BaHfZnAs3 (P21/m) by r²SCAN+rVV10 -> V/N 24.8 Å^3/atom
monoclinic VTiCrSe4 (Cm, #8), at 600 kelvin by r2SCAN meta-GGA -> phonon frequency below which 50% of the heat is carried for a grain size of 100 nm 69 cm^-1, phonon frequency below which 90% of the heat is carried for a grain size of 100 nm 141 cm^-1
rhombohedral magnesium telluride (R3m, #160), +1% biaxial strain parallel to (0001) by PBEsol+D3(BJ) -> computed lowest direct bandgap 2.408 eV; vs experiment: unstrained MgTe (zincblende, F-43m): band gap = 3.4 eV (direct, low temperature)
monoclinic Al2GaInB2Sb6 (C2, #5) by LAK (remark: doubtful: it includes the strain energy of another functional's geometry) -> ΔE_f 0.13 eV atom⁻¹